First-principles data

DFT-PBEsol predicts that BaAuZn2 in No. 160 has an elastic stiffness constant C13 of 23.43 GPa, an elastic stiffness constant C33 of 68.47 GPa, an elastic stiffness constant C44 of 7.70 GPa, a Drude plasma energy ħω_p averaged over directions of 5.021 eV, an intraband plasma frequency ωp (E ∥ ab) of 5.695 eV and a Drude plasma energy ħω_p along the c axis of 3.281 eV. DFT-PBEsol gives Nb2MnPd9 in No. 123 an elastic stiffness constant C13 of 159.9 GPa, an elastic stiffness constant C33 of 289.4 GPa, an elastic stiffness constant C44 of 116.4 GPa, a maximum local spin moment of 4.174 Bohr magnetons, a Poisson's ratio νH in the Hill approximation of 0.301 and a polycrystalline longitudinal elastic wave velocity vl of 5.447 km s⁻¹. DFT-PBEsol predicts that AlB2-type ScZn2 has an elastic stiffness constant C13 of 52.09 GPa, an elastic stiffness constant C33 of 113.9 GPa, an elastic stiffness constant C44 of 53.05 GPa, a Drude plasma energy ħω_p averaged over directions of 5.652 eV, an intraband plasma frequency ωp (E ∥ ab) of 4.907 eV and a Drude plasma energy ħω_p along the c axis of 6.904 eV. DFT-PBEsol gives CaSrICl3 in No. 160 an elastic stiffness constant C13 of 18.39 GPa, an elastic stiffness constant C33 of 16.51 GPa, an elastic stiffness constant C44 of 13.03 GPa, a Poisson's ratio νH in the Hill approximation of 0.321, a polycrystalline longitudinal elastic wave velocity vl of 3.023 km s⁻¹ and an isotropic aggregate VS of 1.552 km s⁻¹.